DFT results

Crystal; Space group; System; Theory; Result
NiO2; P63mc; at 600 K; r²SCAN+U+rVV10; "κ_L ∥ a (within one 100 nm grain) 98 W/(m·K); κ_L ∥ b (within one 100 nm grain) 98 W/(m·K); phonon thermal conductivity in the c direction inside one 100 nm grain 1.1 W/(m·K)"
P21/c BaO2H2(001) on P-1 HfZrO4(101) [baddeleyite (-101)]; -; -; r²SCAN+rVV10; "work of separation W_sep 1.35 J/m^2; d_min (film–substrate) 1.48 Å; interface dipole Δ -1.59 eV"
trigonal SrPtRuO6; P312; T = 300 K; r2SCAN meta-GGA; "third- to second-order force ratio F_3/F_2 in percent at classical thermal displacements 16; Γ_4ph as a percentage of Γ_total for heat-carrying phonons 6; wave-like tunneling share of κ_L in percent 4"
trigonal Zr2SnPtSe8; P3m1; biaxially strained by +2% in the (0001) plane; rVV10; softest optical mode frequency at q = 0 (negative if unstable) 16.72 1/cm
monoclinic K2SrVB5O12; P2_1; -; r2SCAN meta-GGA; "electron occupation of the 2p subshell per oxygen atom 4.9; occupied O 2p band center relative to the valence band maximum -2.54 eV"
CaY2Te2Se2; P2/m; -; r²SCAN+rVV10; "shear modulus 27.4 GPa; Young's modulus 67.4 GPa; Poisson's ratio 0.23; crystal density 4.79 g/cm^3; K 40.8 GPa; universal elastic anisotropy index 0.53"
Al2SiS; I-42d; -; r2SCAN meta-GGA; "u_rms,∥c(Al, 298 K) 0.099 Å; rms displacement of Al perpendicular to c at 298 K 0.098 Å; u_rms,∥c(Si, 298 K) 0.095 Å; rms displacement of Si perpendicular to c at 298 K 0.094 Å; u_rms,∥c(S, 298 K) 0.091 Å; rms displacement of S perpendicular to c at 298 K 0.088 Å"
monoclinic CaAgHgBr5; C2/c; -; r²SCAN+rVV10; "average Bader volume of Ag 24.1 Å3; average Bader volume of Ca 13.5 Å3; average Bader volume of Hg 26.6 Å3; average Bader volume of Br 39.4 Å3"